{"compound": "Sm(IO3)3", "space_group": "P21/c", "system": "S on O's site, site 4e at 0.36 0.66 0.05", "method": "r²SCAN with HSE06 band edges", "remark": "further charges may be stable; 4f levels left out", "donor level (0/1+) above E_v [eV]": 2.31, "donor ionization energy (0/1+) [eV]": 2.69}
{"compound": "cuprite Cu2O", "system": "Cl incorporated on the O sublattice neighboring Cl incorporated on the O sublattice", "method": "DFT-r2SCAN", "acceptor ionization energy (1−/0) [eV]": 0.59, "double acceptor level (2−/1−) above E_v [eV]": 1.04}
{"compound": "Zn2VN3", "space_group": "Cmc21", "system": "C on N's site, site 4a at 0 0.35 0.85", "method": "DFT-HSE06", "triple donor level (2+/3+) above E_v [eV]": 0.65, "triple donor level (2+/3+) below E_c [eV]": 1.70}
{"compound": "beta-Al2Ca3N4", "system": "Al self-interstitial", "method": "r²SCAN with HSE06 band edges", "acceptor ionization energy (1−/0) [eV]": 3.71, "acceptor level (1−/0) below E_c [eV]": 0.04}
{"compound": "monoclinic HfO2", "space_group": "P21/c", "system": "Sc on Hf's site next to Sr on Hf's site", "method": "PBE0", "remark": "the host may rearrange around Sc_Hf–Sr_Hf(0); the host may rearrange around Sc_Hf–Sr_Hf(-1)", "acceptor ionization energy (1−/0) [eV]": 1.30}
{"compound": "Ba6SrZrB6O18", "space_group": "R-3", "system": "Ni incorporated on the Zr sublattice", "method": "r²SCAN with HSE06 band edges", "remark": "further charges may be stable", "acceptor ionization energy (1−/0) [eV]": 1.69, "acceptor level (1−/0) below E_c [eV]": 4.19, "double acceptor level (2−/1−) above E_v [eV]": 2.05, "double acceptor level (2−/1−) below E_c [eV]": 3.83, "triple acceptor level (3−/2−) above E_v [eV]": 5.30, "triple acceptor level (3−/2−) below E_c [eV]": 0.58}
{"compound": "HgAg4Ge2S7", "space_group": "Cc", "system": "N incorporated on the S sublattice, site 4a at 0.24 0.17 0.86", "method": "r²SCAN with HSE06 band edges", "acceptor ionization energy (1−/0) [eV]": 0.09, "acceptor level (1−/0) below E_c [eV]": 1.53}
{"compound": "AgTmSe2", "space_group": "P212121", "system": "Sr incorporated on the Ag sublattice", "method": "DFT-HSE06", "remark": "4f levels left out", "donor level (0/1+) above E_v [eV]": 2.01, "donor ionization energy (0/1+) [eV]": 0.04}
{"compound": "CaP4O11", "space_group": "Cmce", "system": "F incorporated on the O sublattice, site 8f at 0 0.13 0.4", "method": "DFT-HSE06", "transition level (1−/1+) above E_v [eV]": 4.33, "transition level (1−/1+) below E_c [eV]": 3.08}
{"compound": "Mg2B24C", "space_group": "P-4n2", "system": "H interstitial defect", "method": "r²SCAN with HSE06 band edges", "donor level (0/1+) above E_v [eV]": 2.35, "donor ionization energy (0/1+) [eV]": 1.04, "acceptor ionization energy (1−/0) [eV]": 2.87, "acceptor level (1−/0) below E_c [eV]": 0.52}
{"compound": "CdAsP", "space_group": "I212121", "system": "S incorporated on the P sublattice", "method": "DFT-HSE06", "donor level (0/1+) above E_v [eV]": 1.13, "donor ionization energy (0/1+) [eV]": 0.01}
{"compound": "Zn4CdSe5", "space_group": "R3m", "system": "Nd incorporated on the Cd sublattice", "method": "r²SCAN with HSE06 band edges", "remark": "4f levels left out", "donor level (0/1+) above E_v [eV]": 1.89, "donor ionization energy (0/1+) [eV]": 0.02}